LuAsS4 (I41/amd); SevenNet-0 (machine-learned potential); unit cell volume (Z = 4) 590.3 Å³
InAsSb2Se2Te4 (Pm); BEEF-vdW; unit cell volume 311.9 Å³; number of atoms in the cell 10
ScB₃S₆ (Pa-3, No. 205); r2SCAN+rVV10; unit cell volume 1295 Å³; number of formula units Z 8
MgCuO₂ (P-6m2, No. 187); PET-OMat-S (machine-learned potential); unit cell volume 44.72 Å³; number of formula units Z 1; volume per atom 11.18 Å³
ZrTaW2N4 (R-3m); PET-OMAD-S (machine-learned potential); unit cell volume (hexagonal axes, 24 atoms) 251.6 Å³
Ga₆N₂P₃As (Cm, No. 8); r²SCAN; unit cell volume (Z = 2) 415.0 Å³; volume per atom 17.29 Å³
La₂YLuO₆ (P3m1, No. 156); WC; unit cell volume (10 atoms) 145.2 Å³; volume per atom 14.52 Å³
Ba₄PaPu₃O₁₂ (C2/m, No. 12); r²SCAN; unit cell volume (Z = 2) 688.4 Å³; volume per atom 17.21 Å³
LuScAu2O6 (P2/m); PBEsol; unit cell volume 133.0 Å³; number of formula units Z 1
MgHgMn2Te4 (R3m); PBEsol (remark: not the ground state); unit cell volume (hexagonal axes) 773.0 Å³; number of formula units Z 3
HfWCN (P3m1, No. 156); PBE; unit cell volume (Z = 1) 45.23 Å³
SrMgSi₂O₆ (P-1, No. 2); r²SCAN; unit cell volume 375.3 Å³; number of formula units Z 3; volume per atom 12.51 Å³
Ti₂NbSi₂ (P4/mbm, No. 127); AM05; unit cell volume (10 atoms) 150.1 Å³
HfVSiGe (Pmm2, No. 25); PET-MAD-S 1.6 (machine-learned potential) (remark: doubtful: it relaxed to a cell whose proportions differ from the given one's by over 8%); unit cell volume (Z = 2) 130.4 Å³; volume per atom 16.30 Å³
HfZrO₄ (Pmma, No. 51); PBE0; unit cell volume 169.7 Å³; number of atoms in the cell 12
LiAgMgGeTe₄ (I-4, No. 82); r²SCAN; unit cell volume (16 atoms) 510.9 Å³; volume per atom 31.93 Å³
BaAg₂Sn (R-3m, No. 166); r2SCAN+SOC; unit cell volume (hexagonal axes, Z = 3) 342.8 Å³
ScCuSnS₃ (Cmc2₁, No. 36); HSE06; unit cell volume 491.9 Å³; number of atoms in the cell 24
Cd(OH)₂ (Pmn2₁, No. 31); r²SCAN; unit cell volume (10 atoms) 98.30 Å³; volume per atom 9.830 Å³
LaInTe₂ (R3m, No. 160); PBEsol; unit cell volume (hexagonal axes) 429.9 Å³; number of formula units Z 3
SrCo2(AsO4)2 (R-3); r2SCAN+U; unit cell volume (hexagonal axes, Z = 3) 477.8 Å³
MgBe₂Se₃ (Cc, No. 9); HSE06; unit cell volume 475.7 Å³; number of atoms in the cell 24
PtGeAs (Pbca, No. 61); r²SCAN; unit cell volume 431.8 Å³; number of atoms in the cell 24
CuCo₂AlO₄ (C2/m, No. 12); MACE-MPA-0 (machine-learned potential) (remark: doubtful: it relaxed to a cell whose proportions differ from the given one's by over 8%); unit cell volume 189.8 Å³; number of formula units Z 2; volume per atom 11.86 Å³
Sc(OH)3 (R-3); r²SCAN; unit cell volume (hexagonal axes, Z = 12) 728.3 Å³
CsCuFeF₆ (P4₁, No. 76); r²SCAN; unit cell volume (Z = 4) 559.8 Å³
3R-MoSe₂; rev-vdW-DF2; unit cell volume (hexagonal axes, Z = 3) 184.3 Å³
RuNbO4 (P21/c); r2SCANh; unit cell volume (24 atoms) 260.2 Å³
Hg₄Zn₂Se₃Te₃ (Cm, No. 8); PBEsol; unit cell volume 707.5 Å³; number of atoms in the cell 24
fluorite-type PtSn2 (Fm-3m); PBEsol; unit cell volume 268.6 Å³; number of formula units Z 4
Si2H6Te (P-1); r2SCAN+D4; unit cell volume 283.1 Å³; number of formula units Z 2
AgCo₄MnTe₇Se (R3m, No. 160); PBEsol; unit cell volume (hexagonal axes, Z = 3) 911.8 Å³